Tl5S2I (space group I4/mcm) / r2SCAN+rVV10 / average Tl Bader charge 0.51 e / average S Bader charge -0.99 e / average I Bader charge -0.57 e
BeCdGe2P4 (space group I-4) / r²SCAN / average Be Bader charge 1.61 e / average Cd Bader charge 0.58 e / average Ge Bader charge 0.77 e / average P Bader charge -0.93 e